Task: estimate the DFT-LDA result for 1T-MoTe2 (No. 164) (remark: doubtful: it includes the strain energy of another functional's geometry).
Answer: energy relative to the 2H phase 179.3 meV atom⁻¹